[r2SCAN+rVV10] Ba3N2H4 in No. 166: unit cell volume (hexagonal axes, Z = 3) = 483.3 Å³
[DFT-PBEsol] Al2PAs in Cm: unit-cell volume = 347.2 Å³, number of atoms in the cell = 16
[hybrid DFT (HSE06)] potassium ytterbium sulfide KYbS2 in No. 194: cell volume (8 atoms) = 198.9 Å³
[DFT (r2SCAN)] rubidium nickel selenide Rb2Ni3Se4 in No. 69: unit cell volume (36 atoms) = 899.3 Å³, volume per atom = 24.98 Å³